DFT-r2SCAN gives MgNiIn in #70 a 3d-projected local density of states at the Fermi level per eV per nickel atom of 0.28, a 5s-projected local density of states at the Fermi level per eV per indium atom of 0.036 and a 5p-projected local density of states at the Fermi level per eV per indium atom of 0.27.

r2SCAN+D3(BJ) gives CsTiO6I in P312 (-3% biaxial strain in the (0001) plane, other dimensions held) a total (electronic + ionic) dielectric constant of 8.9.

DFT-PBEsol gives Cu4Sn in #87 (under biaxial strain of -0.8% in the (001) plane) a density of states within about 0.2 eV of the Fermi energy of 0.259 states/eV per atom, a strain energy Es of 0.602 meV per atom and a mean in-plane stress (negative in compression) of -1.079 GPa.

DFT-r2SCAN gives CI4 (tetraiodomethane) in #121 a computed electronic band gap of 1.36 eV.

r2SCAN with HSE06 band edges predicts that I on the N site in Mg8B5N10I in #74 (16j site at (0.14, 0.12, 0.1)) (remark: further charges may be stable) has a ZPL position for electron capture by a center of charge +2 of 2.63 eV, an E_rel (e⁻ capture at q = +2) of 1.96 eV, a mean phonon energy ħω for electron capture at q = +2 of 49 meV and a classical NMP barrier (e⁻ capture, initial charge state +2) of 0.06 eV.

DFT-r2SCAN gives TlCoNpS3 in #63 a per-atom electron population of the occupied Tl(6s) states of 1.9, a band center ε_6s − E_VBM of occupied Tl states of -5.05 eV, a per-atom electron population of the occupied Tl(6p) states of 0.8, a per-atom electron population of the occupied Co(3d) states of 7.6, a band center ε_3d − E_VBM of occupied Co states of -2.15 eV and a per-atom electron population of the occupied Np(6d) states of 2.4.

DFT-r2SCAN predicts that PdAu2F8 in #14 has a mean Pd spin magnetic moment including the spin polarization it induces of 2 μB.

DFT-r2SCAN predicts that BaSeO4 (barium selenate) in #88 (T = 300 K) has a frequency at which the normalised accumulated lattice thermal conductivity for 100 nm crystallites reaches 50% of 51 1/cm.

r2SCAN + spin-orbit coupling predicts that Rb3KBi2O5 in Cm has an energy separation of the spin-split valence bands of 11 meV, a k-linear spin-splitting coefficient of the valence band of 0.10 eV Å, a spin-orbit-induced spin splitting in the conduction band of 140 meV and a linear spin-splitting coefficient of the conduction band of 0.58 eV Å.

r2SCAN+rVV10 predicts that La5As4P in Immm has an elastic stiffness C11 of 130 GPa, an elastic stiffness C12 of 25.4 GPa, an elastic stiffness C13 of 63.1 GPa, an elastic stiffness C22 of 169 GPa, an elastic stiffness C23 of 25.4 GPa and an elastic stiffness C33 of 130 GPa.

DFT-r2SCAN predicts that MgIrPdSn in #216 (remark: elastically unstable) has an elastic stiffness C11 of 154 GPa, an elastic stiffness C12 of 160 GPa and an elastic stiffness C44 of 84.3 GPa.

DFT-r2SCAN gives Cu3MnCr8Se16 in #160 an elastic stiffness C11 of 116 GPa, an elastic stiffness C12 of 60.0 GPa, an elastic stiffness C13 of 57.9 GPa, an elastic stiffness C33 of 119 GPa, an elastic stiffness C44 of 27.8 GPa and an elastic stiffness C14 of -1.6 GPa.

r2SCAN+rVV10 gives Ba6PdAs2N in #14 a saturation magnetization of 0.034 T and a Fermi-level spin polarization of 78 %.

DFT-r2SCAN predicts that Ba2Pd4GaGe3 in #115 has a per-atom electron population of the occupied Ga(4p) states of 2.1, a Ga 4p-band center vs. EF (occupied states) of -2.96 eV, a per-atom electron population of the occupied Ge(4s) states of 1.6, a Ge 4s-band center vs. EF (occupied states) of -8.49 eV, a per-atom electron population of the occupied Ge(4p) states of 3.0 and a Ge 4p-band center vs. EF (occupied states) of -2.78 eV.

vdW-DF2 predicts that TaMoCN in #156 (P3m1 ordered phase, 12% dissimilar pairs) has a density of states within about 0.4 eV of the Fermi energy of 0.345 states/eV per atom.

DFT-HSE06 predicts that Cd2HgZnS4 in #160 (+1% axial strain in the [1-100] direction) has an average transverse strain of -0.338 %.

r2SCAN + spin-orbit coupling gives BaP2O6 in P212121 a r2SCAN-calculated gap including spin-orbit effects of 6.24 eV.

DFT-r2SCAN predicts that Na2SnO3 (sodium metastannate) in #15 has an electron–LO-phonon coupling constant αe of 1.74, a binding energy of the electron polaron of 113 meV, an electron effective mass including polaronic renormalisation of 0.49 m_e and an averaged LO-phonon energy ELO of 63 meV.

DFT-HSE06 predicts that C on O's site next to interstitial F in monoclinic ZrO2 in P21/c (remark: C_O–F_i(0) can rearrange into a lower defect; the host may rearrange around C_O–F_i(0); C_O–F_i(-1) can rearrange into a lower defect; the host may rearrange around C_O–F_i(-1); C_O–F_i can rearrange into a lower defect) has a (0/-) thermodynamic transition level above the valence band edge of 3.35 eV and a (0/-) thermodynamic transition level below the conduction band edge of 1.86 eV.

DFT-r2SCAN gives MgY2F8 in #12 (+1.5% axial strain in the [010] direction) a minimum optical phonon frequency ω_min at the Γ point (imaginary modes negative) of 114.5 1/cm, an ε∞ (isotropic average) of 2.252 and an isotropically averaged refractive index n(λ → ∞) of 1.500.

the study of a defect (r2SCAN+rVV10, against HSE06's band edges) predicts that a Se self-interstitial in beta-indium(II) selenide has a defect formation energy (DFE) with EF at the center of the band gap, under defect-favoring growth conditions of 0.79 eV and a ΔEf of the interstitial (EF at mid-gap, μ of the pure element) of 0.06 eV.

DFT-HSE06 predicts that InGa3P4 in #160 has a computed min. direct gap of 1.908 eV.

HSE06 + spin-orbit coupling predicts that mobile electrons in In2Ga3As3S3 in #25 has a S at carrier concentration 1e+18 cm⁻³ and T = 300 K of -242 uV/K, a S at carrier concentration 1e+19 cm⁻³ and T = 300 K of -87 uV/K and a S at carrier concentration 1e+20 cm⁻³ and T = 300 K of -32 uV/K.

r2SCAN+U predicts that Ca3NiMnO6 in #167 has a formation energy per atom of -2.59 eV atom⁻¹.